DFT results

Task: estimate the HSE result for tetragonal MnCoZn₂ (#123).
Answer: density of states within about 0.4 eV of the Fermi energy 0.237 states/eV per atom, electron spin polarization in an energy window around EF -2.45 % and largest local magnetic moment (spin contribution) 3.923 μ_B

Task: estimate the GGA-PBEsol result for ZrV2O (Cmmm).
Answer: density of states within about 0.4 eV of the Fermi energy 1.006 states/eV per atom, electron spin polarization in an energy window around EF 2.37 %, maximum zone-centre vibrational frequency of the computational cell 523.5 1/cm and largest local magnetic moment (spin contribution) 0.145 μ_B

Q: What does PBEsol+SOC give for LaCuSb2O7Cl (P4/mmm) (at 12 GPa) (remark: doubtful: the average over energy may be far from the value at the Fermi level itself, and can even change the other way)?
A: The density of states within about 0.4 eV of the Fermi energy is 0.295 states/eV per atom.

Task: estimate the GGA-PBEsol result for the neutral point defect Ta_Mo in triclinic Ta₂Mo₂C₃ (#2) (supercell of 28 atoms).
Answer: density of states within about 0.4 eV of the Fermi energy 0.381 states/eV per atom

Q: What does HSE give for trigonal Lu₂ZrN₃ (#164)?
A: The density of states within about 0.4 eV of the Fermi energy is 0.147 states/eV per atom.

Task: estimate the r²SCAN result for Fe4Al3GaGe4 (I4mm).
Answer: density of states within about 0.4 eV of the Fermi energy 0.547 states/eV per atom

Task: estimate the r²SCAN result for the neutral point defect Vac_Y (next to 2 P, 1 S and 3 Se) in rhombohedral Y₈P₃Se₄S (#166) (supercell of 32 atoms).
Answer: density of states within about 0.4 eV of the Fermi energy 0.311 states/eV per atom

Q: What does vdW-DF2 give for a neutral Se vacancy (site 1 of 3) in Sc6ZnSe5 (C2/m) (36-atom cell)?
A: The density of states within about 0.4 eV of the Fermi energy is 0.517 states/eV per atom.